Computed values

Within HSE12+SOC, Ta2Co (I4/mcm) is found to have an average DOS within approximately ±0.2 eV of the Fermi level of 0.507 states/eV per atom. Within OFR2, Hf6CoS2 (P-62m) is found to have an average DOS within approximately ±0.2 eV of the Fermi level of 0.514 states/eV per atom. Y3RhGa3Si2 (P-62m) was studied in HSE06, where its average DOS within approximately ±0.2 eV of the Fermi level equals 0.196 states/eV per atom. Zr4CN (Cmmm) ((010) biaxial strain, ε_∥ = +2%, ε_⊥ = 0) was studied in HSE06, where its average DOS within approximately ±0.2 eV of the Fermi level equals 0.426 states/eV per atom, its E_strained − E_unstrained equals 17.88 meV per atom and its average in-plane stress (σ_xx + σ_yy)/2 (tensile > 0) equals 8.299 GPa. Cu2CrBr6 (R-3) (on the lattice of Cu2MoBr6) was studied in PBEsol, where its average DOS within approximately ±0.2 eV of the Fermi level equals 1.342 states/eV per atom, its spin polarisation in the vicinity of the Fermi level equals 8.19 % and its max. atomic spin moment m_s equals 3.272 μ_B. Within HSE06, Cs2AgGeBr5Cl (I4mm) (in the Cs2AgPbBr5Cl lattice) is found to have an average DOS within approximately ±0.2 eV of the Fermi level of 0.171 states/eV per atom. the Ag5Cu4(10-10) surface (P-3m1) (t_film = 9.6 Å) was studied in GAM, where its average DOS within approximately ±0.2 eV of the Fermi level equals 0.272 states/eV per atom. the CuPtSb(110) surface (F-43m) (t_film = 10.7 Å) was studied in HSEsol, where its average DOS within approximately ±0.2 eV of the Fermi level equals 0.398 states/eV per atom. Pd7Sb (Fm-3m) was studied in rev-vdW-DF2, where its average DOS within approximately ±0.2 eV of the Fermi level equals 1.239 states/eV per atom. CaZr2Pd2 (I4/mmm) was studied in rev-vdW-DF2, where its average DOS within approximately ±0.2 eV of the Fermi level equals 0.641 states/eV per atom. Within LDA, CuNiO2 (I4122) is found to have an average DOS within approximately ±0.2 eV of the Fermi level of 0.677 states/eV per atom. CoPdSi2 (Pmc21) was studied in r2SCAN, where its average DOS within approximately ±0.2 eV of the Fermi level equals 0.263 states/eV per atom. Within BEEF-vdW, Ta2W7 (P-3m1) is found to have an average DOS within approximately ±0.2 eV of the Fermi level of 0.344 states/eV per atom. Within PBEsol, Co4Cu3 (I4/mmm) (under uniaxial strain of -1% in the [100] direction) is found to have an average DOS within approximately ±0.2 eV of the Fermi level of 0.944 states/eV per atom, a spin polarisation in the vicinity of the Fermi level of -64.03 %, a max. atomic spin moment m_s of 1.544 μ_B, an E_strained − E_unstrained of 0.745 meV per atom and a uniaxial normal stress (compression negative) of -1.904 GPa. NbNi2Pt3Al2 (P3m1) was studied in vdW-DF-cx, where its average DOS within approximately ±0.2 eV of the Fermi level equals 0.536 states/eV per atom. Ta2W5 (C2/m) was studied in optB88-vdW, where its average DOS within approximately ±0.2 eV of the Fermi level equals 0.416 states/eV per atom.